First-principles data

compound; space group; method; remark; magnetic moment [μB per formula unit]
Cs4Rb2Br3Cl3; I4/mmm, #139; r²SCAN+rVV10; -; 0.00
V2O(PO4); P-1, #2; r²SCAN+rVV10; -; 0.00
Li2MoO4 (lithium molybdate); Fd-3m, #227; DFT (r2SCAN); -; 0.00
CuCr2Cl6; Cm; DFT (r2SCAN); -; 7.00
antiperovskite Sr3GeO; Pnma, #62; DFT (PBE); -; 0.00
calcite-type indium borate; -; DFT (r2SCAN); -; 0.00
ZnSnSe2; P3m1; r²SCAN+rVV10; -; 0.00
RbKNb2O6; P4/mmm, #123; DFT (r2SCAN); -; 0.00
NaLaSnI3Br3; P3, #143; DFT (PBE); -; 0.00
CoCr2SnO6; R3; TASK; another spin order may be lower; 3.0
CoHPO3·H2O; Pca21; r²SCAN+U+rVV10; -; 0.00
VAu2; I4/mmm, #139; DFT-LDA; not the ground state; 1.38
La2Yb2Te5; P-4m2, #115; r²SCAN+rVV10; the magnetic order is undecided; 0.28
Cs2YCuBr6; Cm, #8; DFT (r2SCAN); -; 0.00
NaCl-type scandium monosulfide; -; r²SCAN+rVV10; -; 0.00
Mn2TaWN4; Pmmn; DFT (r2SCAN); -; 0.00